{"compound": "tetragonal V2Pd3", "space_group": "I4/mmm, no. 139", "method": "HSE06", "lowest zone-center optical phonon frequency (negative if imaginary) [cm-1]": 88.50}
{"compound": "AlNb4Te4Se4", "space_group": "F-43m", "method": "HSE06", "calculated band-gap energy [eV]": 0.90}
{"compound": "orthorhombic Si2CN4(100)/SiO2(100) (P41212) junction", "method": "r2SCAN+rVV10 with HSE06 band edges", "barrier height for holes going from Si2CN4 to SiO2 [eV]": 2.17, "barrier height for electrons going from SiO2 to Si2CN4 [eV]": 0.39}
{"compound": "GeH3SBr3", "space_group": "Pc", "method": "r2SCAN+rVV10", "cell volume per atom [Å³ per atom]": 22.0}
{"compound": "orthorhombic Y3AlO6", "space_group": "Cmc21, no. 36", "method": "r2SCAN", "maximum longitudinal piezoelectric stress coefficient [C m⁻²]": 0.27, "largest longitudinal piezoelectric modulus d [pC/N]": 2.4, "largest shear piezoelectric strain coefficient [pC/N]": 5.6, "absolute value of the hydrostatic piezoelectric charge coefficient [pC/N]": 0.9, "largest longitudinal piezoelectric voltage constant [mV m/N]": 19.5, "largest squared electromechanical coupling coefficient for thickness vibration [%]": 0.2}
{"compound": "monoclinic In2Sb4Te9", "space_group": "Cm, no. 8", "method": "sX-LDA", "remark": "doubtful: the gap is so narrow that the bands may be inverted", "electron effective mass m* [mₑ]": 0.20}
{"compound": "orthorhombic NbVMo6", "space_group": "Amm2, no. 38", "method": "r2SCAN", "real part of the dielectric constant at a wavelength of 633 nm": -0.83, "imaginary part of the dielectric function at 633 nm": 29}
{"compound": "O60Sc40 glass", "system": "point defect O_i", "method": "HSE06", "remark": "this method missed its lab check; a learned potential made the glass", "std. dev. over sites, vertical level vs. VBM, +1 → 0 [eV]": 0.29, "std. dev. over sites, vertical level vs. VBM, -1 → -2 [eV]": 0.48, "std. dev. over sites, vertical level vs. VBM, -2 → -1 [eV]": 0.13}
{"compound": "K4IrH6", "space_group": "Im-3m", "method": "r2SCAN", "ħω_p [eV]": 2.07, "root-mean-square Fermi velocity [×10⁵ m/s]": 4.12, "λ × ρ_0 [×10⁻¹⁶ Ω m²]": 48.9}
{"compound": "cubic LiCa2MnH6", "space_group": "Fm-3m, no. 225", "method": "r2SCAN", "highest NQR transition frequency for H [MHz]": 0.047}
{"compound": "orthorhombic YbCeSe3", "space_group": "Cmcm, no. 63", "system": "(110) face, d_slab = 11.4 Å", "method": "PET-OMat-S (machine-learned potential)", "γ_surf [J m-2]": 0.68}
{"compound": "CuAu8Al2", "space_group": "P-1", "method": "r2SCAN", "Au–Al nearest-neighbor distance [Å]": 2.56, "Cu–Au nearest-neighbor distance [Å]": 2.71}
{"compound": "Cs2LiMo3F12", "space_group": "R-3m", "method": "r2SCAN+U", "density-of-states mass of conduction electrons [mₑ]": 0.95, "electron effective density of states (Nc) at 300 K [cm⁻³]": 2.3e+19, "energy distance to the next-lowest conduction band with the same spin orientation [eV]": 0.06, "separation between the spin-up and spin-down conduction band minima [eV]": 0.02, "m_h [mₑ]": 7.1, "hole DOS mass m_dh [mₑ]": 6.2}
{"compound": "orthorhombic CsAsSe2", "space_group": "Pbca, no. 61", "system": "point defect As_i, growth conditions giving the lowest defect formation energy", "method": "r2SCAN+rVV10 with HSE06 band edges", "remark": "further charges may be stable; From another starting structure this defect rearranged the whole cell, so a lower form exists, its energies are upper limits, and its levels may be wrong", "defect formation energy E^f for a mid-gap Fermi level [eV]": 1.43}
{"compound": "monoclinic Na2UPuN4", "space_group": "P2/m, no. 10", "method": "r2SCAN", "mean Bader charge on sodium atoms [e]": 0.84, "mean Bader charge on uranium atoms [e]": 2.45, "mean Bader charge on plutonium atoms [e]": 2.02, "mean Bader charge on nitrogen atoms [e]": -1.54}
{"compound": "tetragonal SrMg2Sn2", "space_group": "I4/mmm, no. 139", "system": "under uniaxial strain of +1.2% in the [110] direction", "method": "MACE-MPA-0 (machine-learned potential)", "lowest zone-center optical phonon frequency (negative if imaginary) [cm-1]": 45.94}
{"compound": "hilgardite-1A (Ca2B5O9Cl·H2O)", "method": "r2SCAN", "index of refraction (polarization at polar angle 42° from z, azimuth 79° from x)": 1.637, "index of refraction (polarization at polar angle 48° from z, azimuth −104° from x)": 1.647, "index of refraction (polarization at polar angle 88° from z, azimuth −13° from x)": 1.684}
{"compound": "orthorhombic YNi3Al2", "space_group": "Cmmm, no. 65", "method": "PBEsol", "bulk modulus B_0 [GPa]": 137}
{"compound": "triclinic Rb2Co[B6O7(OH)6]2·4H2O", "space_group": "P-1, no. 2", "method": "r2SCAN+U", "cell volume per atom [Å³ per atom]": 9.4}
{"compound": "tetragonal Cr2ReO6", "space_group": "P42/mnm, no. 136", "method": "HSE06", "calculated direct gap E_g^dir [eV]": 1.82}
{"compound": "monoclinic RhBi3Te", "space_group": "P21/m, no. 11", "method": "r2SCAN+rVV10", "bulk interlayer spacing [Å]": 8.24, "shortest interatomic distance between layers [Å]": 3.53}
{"compound": "L12 Pt3Ag", "space_group": "Pm-3m, no. 221", "method": "optB86b-vdW", "lowest zone-center optical phonon frequency (negative if imaginary) [cm-1]": 121.6}
{"compound": "orthorhombic Nb3B4(001)/cubic K2PdCl6(110)", "method": "r2SCAN+rVV10", "remark": "this method failed a lab check: work of separation", "work of separation per unit area [J m-2]": 2.53}
{"compound": "VMo4S4Se6", "space_group": "P3m1", "method": "HSE06", "magnetic moment per atom [μ_B/atom]": 0.08}
{"compound": "pyrochlore Gd2Mn2O7", "method": "r2SCAN+U shifted to the HSE06 gap", "589 nm absorption coefficient due to k-conserving transitions [per μm]": 0.00, "ideal solar cell efficiency η (thickness L = 0.5 μm, direct absorption) [%]": 9.3}
{"compound": "Ba3V4Ag3", "space_group": "C2/m", "system": "no spin", "method": "r2SCAN", "ρ_calc [g/cm³]": 5.78, "E_coh [eV/atom]": 3.44, "density of states at the Fermi level [per eV per atom]": 1.037}
{"compound": "LiCuCO3", "space_group": "P21/c", "system": "Mg on Cu's site, in the growth that favours it most", "method": "r2SCAN with HSE06 band edges", "remark": "further charges may be stable", "defect formation energy E^f for a mid-gap Fermi level [eV]": 3.18}
{"compound": "orthorhombic Ba3As4", "space_group": "Fdd2, no. 43", "method": "HSE06", "calculated band-gap energy [eV]": 1.01}
{"compound": "KBe2(BO3)F2", "space_group": "R32", "system": "electrons", "method": "HSE06 + spin-orbit coupling", "thermopower S with 1e+18 carriers/cm³ at 900 K [μV/K]": -567, "thermopower S with 1e+19 carriers/cm³ at 900 K [μV/K]": -370, "thermopower S with 1e+20 carriers/cm³ at 900 K [μV/K]": -183}
{"compound": "rhombohedral Ca2La3Sb3O14", "space_group": "R-3m, no. 166", "system": "calculated at 600 K", "method": "r2SCAN", "100 × F_cubic/F_harmonic at classical thermal displacements": 21, "percent 4-phonon contribution to τ⁻¹ of heat-carrying phonons": 23, "off-diagonal contribution to lattice thermal conductivity in percent": 37}
{"compound": "monoclinic C2H5F6N2As", "space_group": "P21/c, no. 14", "method": "HSE06+D3", "cell volume per atom [Å³ per atom]": 10.5}
{"compound": "tetragonal Nb5Mn4Fe", "space_group": "P4/mmm, no. 123", "method": "r2SCAN", "magnetic moment per atom [μ_B/atom]": 0.10}